Crystal & Space group & Theory & Result \\
\hline
TaTcOsGe & F$\bar{4}$3m, cubic & r2SCAN+rVV10 & shear modulus μ 111 GPa; Young's modulus E 295 GPa \\
ZrPtGa & P$\bar{6}$2c, hexagonal & DFT-r2SCAN & shear modulus μ 81.3 GPa; Young's modulus E 210 GPa; Poisson's ratio ν 0.29; mass density 11.2 g cm⁻³; bulk modulus 169 GPa; A^U 0.11 \\